Computed values

According to r2SCAN+rVV10, triclinic C8H5ClN4 (space group #2) has a hole mass m_h at 16 degrees from [110] of 0.80 mₑ and a m_h at 29° to [100] of 14 mₑ.